DFT results

Formula	Space group	System	Theory	Result
alumohydrocalcite (CaAl$_{2}$(CO$_{3}$)$_{2}$(OH)$_{4}$·4H$_{2}$O)	-	-	r²SCAN+rVV10	stiffness matrix element C$_{24}$ 1.8 GPa; stiffness matrix element C$_{25}$ -1.1 GPa; stiffness matrix element C$_{26}$ 2.6 GPa; stiffness matrix element C$_{34}$ 1.9 GPa; stiffness matrix element C$_{35}$ -5.3 GPa; stiffness matrix element C$_{36}$ 3.7 GPa
TiOsFeAl	F$\bar{4}$3m	biaxial ε$_{∥}$ = +2.4%, (001) plane	HSE12s	density of electronic states g(E) within roughly 0.2 eV on either side of the Fermi level 0.208 states/eV per atom; spin polarization near E$_{F}$ 90.05 %; maximum atom-resolved spin moment 3.352 μ_B
Ti$_{4}$SbAsN$_{2}$	P$\bar{6}$m2	-	r²SCAN	mean Bader atomic volume of titanium 9.4 Å³; mean Bader atomic volume of antimony 25.6 Å³; mean Bader atomic volume of arsenic 21.4 Å³; mean Bader atomic volume of nitrogen 12.3 Å³
Sr$_{3}$CaMn$_{2}$O$_{8}$	P4mm	-	r²SCAN+U and HSE06	band center of the strongest IR absorption 328 cm⁻¹; IR intensity of the most intense mode 6417 km/mol; IR intensity summed over all modes 18992 km/mol; highest polar LO phonon frequency 779 cm⁻¹